Calculated properties

BaTlSe6I [P-6m2]
functional: OFR2
conventional cell volume (Z = 1): 308.3 Å³
volume per atom: 34.25 Å³

LuYO2I2 [R3m]
functional: r2SCAN+rVV10
unit cell volume (hexagonal axes): 410.8 Å³
number of formula units Z: 3
volume per atom: 22.82 Å³